Ti$_4$NiC$_2$ (001) (Cmcm, orthorhombic) (top layer Ti, then C) was studied in DFT (r2SCAN), where its work function equals 3.19 eV. Within DFT (r2SCAN), CaPd$_3$O$_4$ (110) (Pm$\bar{3}$n, cubic) (top layer CaO$_2$, then Pd) is found to have a work function of 4.41 eV. Within DFT (r2SCAN), α-V$_2$C (111) (top layer V, then V and V) is found to have a work function of 3.58 eV. Within DFT (r2SCAN), the (101) surface of Co4Si (I4/m) (ending in Co over Co, Co and Si) is found to have a work function of 4.38 eV. The (010) surface of Y7Pt2Se2 (Imm2) (ending in Y over Y and Y) was studied in DFT (r2SCAN), where its work function equals 3.30 eV. SrAg$_2$SbAs (100) (P4/nmm, tetragonal) (film 6.9 angstroms in thickness) was studied in hybrid DFT (HSE06), where its work function equals 4.36 eV. Within SCAN+rVV10, YAg$_8$ (100) (I4/mmm, tetragonal) (film 8.8 angstroms in thickness) is found to have a work function of 4.44 eV. GeTe$_2$ (01$\bar{1}$2) (P$\bar{3}$m1, trigonal) was studied in DFT (PBEsol), where its work function equals 4.61 eV.